First-principles data

Compound; Space group; Functional; Remark; Result; measured
CaFeAgP; P4/nmm; r2SCAN; With all its spins parallel, the crystal lies 80 meV per spin above this order in r2SCAN, which is far less than in the model. So its spins don't follow the model, and none of these values can be relied on; "Néel temperature TN 419 K; magnetic ordering temperature in the mean-field approximation 694 K; asymptotic Curie temperature -773 K; magnon energy bandwidth 359 meV; maximum spin-wave velocity 100 km/s"; -
NaSr2IrO6; P21/c, #14; r2SCAN; -; "Néel temperature TN 72 K; magnetic ordering temperature in the mean-field approximation 101 K; asymptotic Curie temperature 73 K; magnon energy bandwidth 40 meV; maximum spin-wave velocity 6.5 km/s; magnon velocity (minimum) 2.5 km/s"; -
MgFeAs; P4/nmm, #129; r2SCAN; -; "Néel temperature TN 993 K; magnetic ordering temperature in the mean-field approximation 2000 K; asymptotic Curie temperature 1910 K; magnon energy bandwidth 524 meV; maximum spin-wave velocity 13 km/s; magnon velocity (minimum) 7.2 km/s"; -
RbMnBr2Cl; R-3m, #166; r2SCAN+U+rVV10; -; "Néel temperature TN 49 K; magnetic ordering temperature in the mean-field approximation 98 K; asymptotic Curie temperature -113 K; magnon energy bandwidth 11 meV; maximum spin-wave velocity 4.4 km/s; magnon velocity (minimum) 2.6 km/s"; -
CoInF5; C2/c, #15; r2SCAN+U; -; "Néel temperature TN 3.7 K; magnetic ordering temperature in the mean-field approximation 24 K; asymptotic Curie temperature -27 K"; -
Na3Ag3MnCl8; R-3m, #166; r2SCAN+U; -; "Néel temperature TN 0.23 K; magnetic ordering temperature in the mean-field approximation 0.64 K; asymptotic Curie temperature -1.9 K; magnon energy bandwidth 0.13 meV; maximum spin-wave velocity 0.11 km/s"; -
Li4NiOsO6; C2, #5; r2SCAN+U; -; "Néel temperature TN 137 K; magnetic ordering temperature in the mean-field approximation 246 K; asymptotic Curie temperature 123 K; magnon energy bandwidth 105 meV; maximum spin-wave velocity 15 km/s; magnon velocity (minimum) 1.9 km/s"; -
CsCrP2Se3S4; C2, #5; r2SCAN+rVV10; -; "Néel temperature TN 5.5 K; magnetic ordering temperature in the mean-field approximation 18 K; asymptotic Curie temperature -26 K; magnon energy bandwidth 3.7 meV; maximum spin-wave velocity 2.7 km/s"; -
ZrVAt6; P-31m, #162; r2SCAN; -; "Néel temperature TN 37 K; magnetic ordering temperature in the mean-field approximation 127 K; asymptotic Curie temperature -122 K; magnon energy bandwidth 23 meV; maximum spin-wave velocity 23 km/s; magnon velocity (minimum) 3.7 km/s"; -
KCrP2Se5S2; C2; r2SCAN+rVV10; -; "Néel temperature TN 13 K; magnetic ordering temperature in the mean-field approximation 22 K; asymptotic Curie temperature -21 K; magnon energy bandwidth 5.5 meV; maximum spin-wave velocity 2.8 km/s; magnon velocity (minimum) 0.74 km/s"; -
MgMoF6; C2/m, #12; r2SCAN+U+rVV10; -; "Néel temperature TN 2.3 K; magnetic ordering temperature in the mean-field approximation 3.3 K; asymptotic Curie temperature -4.2 K; magnon energy bandwidth 1.0 meV; maximum spin-wave velocity 0.54 km/s; magnon velocity (minimum) 0.24 km/s"; -
FeMoO4F; C2/c, #15; r2SCAN; -; "Néel temperature TN 95 K; magnetic ordering temperature in the mean-field approximation 340 K; asymptotic Curie temperature -353 K; magnon energy bandwidth 39 meV; maximum spin-wave velocity 22 km/s"; -
Cu2VO4(OH); P212121; r2SCAN+U; -; "Néel temperature TN 14 K; magnetic ordering temperature in the mean-field approximation 34 K; asymptotic Curie temperature -12 K; magnon energy bandwidth 25 meV; maximum spin-wave velocity 3.7 km/s; magnon velocity (minimum) 0.89 km/s"; -
CsAgCo2Cl8; P1, #1; r2SCAN+U+rVV10; -; "Néel temperature TN 34 K; magnetic ordering temperature in the mean-field approximation 58 K; asymptotic Curie temperature -69 K; magnon energy bandwidth 8.5 meV; maximum spin-wave velocity 6.8 km/s; magnon velocity (minimum) 1.4 km/s"; -
Ca2VO3; Immm; r2SCAN; -; "Néel temperature TN 154 K; magnetic ordering temperature in the mean-field approximation 372 K; asymptotic Curie temperature -390 K; magnon energy bandwidth 69 meV; maximum spin-wave velocity 28 km/s; magnon velocity (minimum) 1.4 km/s"; -
MgMnZrS4; Imma; r2SCAN; -; "Néel temperature TN 48 K; magnetic ordering temperature in the mean-field approximation 63 K; asymptotic Curie temperature -77 K; magnon energy bandwidth 7.3 meV; maximum spin-wave velocity 4.4 km/s; magnon velocity (minimum) 3.1 km/s"; -
TlNiCrCl6; P312, #149; r2SCAN+U+rVV10; -; "Néel temperature TN 20 K; magnetic ordering temperature in the mean-field approximation 41 K; asymptotic Curie temperature -39 K; magnon energy bandwidth 11 meV; maximum spin-wave velocity 1.7 km/s; magnon velocity (minimum) 0.69 km/s"; -
Mg2CrNb2O8; C2/c, #15; r2SCAN+U; -; "Néel temperature TN 13 K; magnetic ordering temperature in the mean-field approximation 75 K; asymptotic Curie temperature -83 K; magnon energy bandwidth 9.2 meV; maximum spin-wave velocity 2.9 km/s"; -
HgNi2F6; P-31m, #162; r2SCAN+U; -; "Néel temperature TN 1.8 K; magnetic ordering temperature in the mean-field approximation 2.8 K; asymptotic Curie temperature -7.1 K; magnon energy bandwidth 0.94 meV; maximum spin-wave velocity 0.36 km/s; magnon velocity (minimum) 0.19 km/s"; -
Sc5FeZn4; P4/mmm, #123; r2SCAN; -; "Néel temperature TN 655 K; magnetic ordering temperature in the mean-field approximation 1180 K; asymptotic Curie temperature 1180 K"; -
Ba2NbVS6; C2/m, #12; r2SCAN; -; "Néel temperature TN 79 K; magnetic ordering temperature in the mean-field approximation 215 K; asymptotic Curie temperature -224 K; magnon energy bandwidth 69 meV; maximum spin-wave velocity 45 km/s; magnon velocity (minimum) 13 km/s"; -
TiVAt6; P-31m; r2SCAN; -; "Néel temperature TN 49 K; magnetic ordering temperature in the mean-field approximation 135 K; asymptotic Curie temperature -120 K; magnon energy bandwidth 25 meV; maximum spin-wave velocity 24 km/s; magnon velocity (minimum) 5.0 km/s"; -
Sr2Ag2IrO6; C2/m, #12; r2SCAN; -; "Néel temperature TN 28 K; magnetic ordering temperature in the mean-field approximation 56 K; asymptotic Curie temperature -72 K; magnon energy bandwidth 11 meV; maximum spin-wave velocity 7.8 km/s"; -
CsTlMn2Br6; C2/c, #15; r2SCAN+U+rVV10; -; "Néel temperature TN 8.0 K; magnetic ordering temperature in the mean-field approximation 49 K; asymptotic Curie temperature -52 K"; -
FeAlTeO6; P-31c, #163; r2SCAN+U; -; "Néel temperature TN 62 K; magnetic ordering temperature in the mean-field approximation 79 K; asymptotic Curie temperature -76 K; magnon energy bandwidth 8.2 meV; maximum spin-wave velocity 5.3 km/s; magnon velocity (minimum) 4.1 km/s"; -
Ba2Mn(PO4)2; P21/c, #14; r2SCAN+U; -; "Néel temperature TN 4.9 K; magnetic ordering temperature in the mean-field approximation 10 K; asymptotic Curie temperature -13 K; magnon energy bandwidth 1.2 meV; maximum spin-wave velocity 0.74 km/s; magnon velocity (minimum) 0.25 km/s"; -
Fe2TcCl8; C2/m, #12; r2SCAN+U+rVV10; -; "Néel temperature TN 69 K; magnetic ordering temperature in the mean-field approximation 185 K; asymptotic Curie temperature -12 K; magnon energy bandwidth 49 meV; maximum spin-wave velocity 7.2 km/s; magnon velocity (minimum) 2.0 km/s"; -
CaFeAl4; Pmma, #51; r2SCAN; -; "Néel temperature TN 244 K; magnetic ordering temperature in the mean-field approximation 316 K; asymptotic Curie temperature 223 K; magnon energy bandwidth 168 meV; maximum spin-wave velocity 34 km/s"; -
Ba3MgRu2O9; P-3m1, #164; r2SCAN; -; "Néel temperature TN 232 K; magnetic ordering temperature in the mean-field approximation 413 K; asymptotic Curie temperature -581 K; magnon energy bandwidth 73 meV; maximum spin-wave velocity 37 km/s; magnon velocity (minimum) 25 km/s"; -
Cs2Co2PdSe4; Fmmm, #69; r2SCAN+rVV10; -; "Néel temperature TN 55 K; magnetic ordering temperature in the mean-field approximation 175 K; asymptotic Curie temperature -58 K; magnon energy bandwidth 121 meV; maximum spin-wave velocity 48 km/s"; -
FeTaO4; Pnc2; r2SCAN; -; "Néel temperature TN 213 K; asymptotic Curie temperature -447 K; magnon energy bandwidth 46 meV; magnon velocity (minimum) 3.4 km/s"; FeTaO4 (P42/mnm): Néel temperature = 180 K, Curie-Weiss temperature = -456 K
Co2ZnGa; P4/mmm, #123; r2SCAN; -; "Néel temperature TN 339 K; magnetic ordering temperature in the mean-field approximation 505 K; asymptotic Curie temperature -730 K; magnon energy bandwidth 450 meV; maximum spin-wave velocity 150 km/s; magnon velocity (minimum) 57 km/s"; -